Calculated properties

Crystal; Space group; Case; Method; Remark; Net spin moment (charge +2) [μB]
monoclinic ZrO2; P21/c; Mg on Zr's site next to a vacancy of O; hybrid DFT (HSE06); the host may rearrange around Mg_Zr–v_O(+2); 0